TiCrLaO6 [P-31c, #163]
functional: r2SCAN+U shifted to the HSE06 gap
calculated absorption onset relative to the band gap: 0.04 eV
E_onset (direct absorption, α = 10/μm): 2.14 eV
direct absorption coefficient at 589 nm: 7.6 per μm
theoretical maximum power conversion efficiency of a 0.5 μm thick solar cell from direct absorption: 21.6 %

HfMnBa2Se5 [Cmc21, #36]
functional: r2SCAN+rVV10 shifted to the HSE06 gap
calculated absorption onset relative to the band gap: 0.35 eV
E_onset (direct absorption, α = 10/μm): 2.83 eV
direct absorption coefficient at 589 nm: 1.1 per μm
theoretical maximum power conversion efficiency of a 0.5 μm thick solar cell from direct absorption: 20.2 %